Simulation summary

Within DFT (r2SCAN), Li5Ag2CuMg4Ge4Te16 in P1, triclinic is found to have a unit-cell volume of 1003 Å³ and a number of atoms in the cell of 32. Mg3Ga in Pm-3m, cubic was studied in SCAN, where its unit-cell volume equals 80.18 Å³ and its number of atoms in the cell equals 4. Within DFT (r2SCAN), Pd2Zn in P-3m1, trigonal is found to have a unit-cell volume (6 atoms) of 86.22 Å³. Within r²SCAN+rVV10, Sr3As4O12Br2 in P-3, trigonal is found to have a unit-cell volume of 337.3 Å³ and a number of formula units Z of 1. Within MACE-MPA-0 (machine-learned potential), PbZnSeTe in R3m, rhombohedral is found to have a unit-cell volume (hexagonal axes) of 368.5 Å³ and a number of formula units Z of 3. Within DFT (r2SCAN), CsAu2Tl in Fm-3m, cubic is found to have a unit-cell volume of 502.2 Å³ and a number of atoms in the cell of 16. Within DFT (LDA), Sn2CdS3 in I4/mmm, tetragonal is found to have a unit-cell volume (12 atoms) of 265.4 Å³ and a volume per atom of 22.12 Å³. Al2Ga2Sb3As in P3m1, trigonal was studied in DFT (LDA), where its unit-cell volume (8 atoms) equals 213.3 Å³. ScNi6Sn6 in P6/mmm was studied in DFT (r2SCAN), where its unit-cell volume equals 210.7 Å³, its number of formula units Z equals 1 and its volume per atom equals 16.21 Å³. Nb3As3I2Br in Cm was studied in MACE-MPA-0 (machine-learned potential), where its unit-cell volume (Z = 2) equals 495.3 Å³. Within DFT-PBEsol, Rb3Sc3TeSe5 in Cm is found to have a unit-cell volume (Z = 2) of 663.2 Å³ and a volume per atom of 27.64 Å³. Within DFT (r2SCAN), BaTi(AsO4)2 in P-3, trigonal is found to have a unit-cell volume (Z = 1) of 172.7 Å³. Ti2WIn in P4/mmm, tetragonal was studied in DFT (r2SCAN), where its unit-cell volume equals 69.63 Å³ and its number of formula units Z equals 1. Within DFT (r2SCAN), V3CoBe3B2 in P-62m, hexagonal is found to have a unit-cell volume of 82.62 Å³ and a number of atoms in the cell of 9. Within DFT (r2SCAN), NaCdP in P4/nmm, tetragonal is found to have a unit-cell volume (Z = 2) of 132.6 Å³ and a volume per atom of 22.10 Å³. Within DFT (r2SCAN), ScTiCo4 in F-43m, cubic is found to have a unit-cell volume (24 atoms) of 297.7 Å³.